Calculated properties

1. CoCu$_2$Al [C2/m, #12], (010)-oriented surface, 8.1 Å film: PBEsol net spin moment 0.2 μ_B/atom
2. NaSr$_2$Zr$_5$Zn$_{14}$ [R3m, #160]: r²SCAN+rVV10 net spin moment 0.0 μ_B/atom
3. SnGe [Pnnm]: r²SCAN net spin moment 0.0 μ_B/atom
4. goethite (FeO(OH)) [Pnma]: r²SCAN+rVV10 net spin moment 0.0 μ_B/atom
5. Co$_8$Cu [I4/mmm, #139]: r²SCAN net spin moment 1.6 μ_B/atom
6. Na$_2$CrSbTe$_4$ [P2/m, #10]: r²SCAN+rVV10 net spin moment 0.4 μ_B/atom
7. MgGaCrO$_4$ [P4$_1$22, #91]: r²SCAN+U net spin moment 0.0 μ_B/atom
8. Rb2PuSe3 [C2/m]: r²SCAN+rVV10 (remark: the magnetic order is undecided) net spin moment 0.7 μ_B/atom
9. Hf2CrPd9 [P4/mmm]: r²SCAN net spin moment 0.0 μ_B/atom
10. Ti$_3$Co$_5$Al$_2$ [P4/mmm, #123], +1.2% biaxial strain in the (001) plane: WC (remark: doubtful) net spin moment 0.2 μ_B/atom
11. NiV$_2$Se$_4$ [C2/m, #12]: r²SCAN+rVV10 net spin moment 0.0 μ_B/atom
12. HfFe3Si2 [C2/m]: r²SCAN net spin moment 0.0 μ_B/atom
13. MgSb$_2$Te$_4$ [R$\bar{3}$m, #166]: vdW-DF3-opt2 net spin moment 0.0 μ_B/atom
14. Sb$_2$Po$_2$S [R$\bar{3}$m, #166]: r²SCAN+D4 net spin moment 0.0 μ_B/atom
15. CrPt$_2$In [P4/mmm, #123], +2.4% biaxial strain in the (001) plane: MN15-L net spin moment 0.0 μ_B/atom
16. Ti$_5$Sn [P$\bar{6}$2m, #189]: r²SCAN net spin moment 0.1 μ_B/atom
17. RbOsF$_6$ [R$\bar{3}$m, #166]: PBEsol+U+SOC net spin moment 0.4 μ_B/atom
18. chalcopyrite-ordered Ga$_2$SbAs: r²SCAN+rVV10 net spin moment 0.0 μ_B/atom
19. NiSnF$_6$ [R$\bar{3}$, #148], -1% uniaxial strain along [0001]: PBEsol net spin moment 0.2 μ_B/atom
20. tetragonal Mn$_2$B [I4/mcm, #140]: rev-vdW-DF2 (remark: in its own antiferromagnetic order) net spin moment 0.0 μ_B/atom
21. AgMnSbO$_4$F$_2$ [P$\bar{1}$, #2]: r²SCAN+U+rVV10 (remark: the magnetic order is undecided) net spin moment 0.1 μ_B/atom
22. Li2InNiF8 [Cmmm]: PBEsol net spin moment 0.1 μ_B/atom
23. PbZn$_2$Pt$_2$O$_8$ [Pnnm, #58]: r²SCAN net spin moment 0.0 μ_B/atom
24. BiCu$_{15}$CdZn$_8$Ge$_7$S$_{32}$ [P$\bar{4}$, #81]: r²SCANh net spin moment 0.0 μ_B/atom
25. Mo$_2$O$_2$(PO$_4$)(P$_2$O$_7$) [P2$_1$/c, #14]: r²SCAN+U (remark: the magnetic order is undecided) net spin moment 0.1 μ_B/atom
26. Sr$_2$CrMoO$_6$ [C2/m, #12]: r²SCAN+U net spin moment 0.0 μ_B/atom
27. higher manganese silicide Mn$_4$Si$_7$: r²SCAN+rVV10 net spin moment 0.0 μ_B/atom
28. BaCuO$_2$ [Cmcm, #63]: r²SCAN+U net spin moment 0.0 μ_B/atom
29. CoNiPt$_2$ [P4/mmm, #123]: r²SCAN net spin moment 1.0 μ_B/atom
30. hcp Pt [P63/mmc]: r²SCAN net spin moment 0.0 μ_B/atom
31. KMnOsO6 [P312]: r²SCAN net spin moment 0.0 μ_B/atom
32. MnFe$_2$O$_4$ [Imma, #74]: r²SCAN+U net spin moment 0.7 μ_B/atom [measured: MnFe2O4 (spinel, Fd-3m): saturation moment per atom = 0.657 μB (0 K)]